Li₂Sc(HPO₄)(PO₄) (space group No. 4) by DFT (r2SCAN) → conduction-band effective mass 14.00 m₀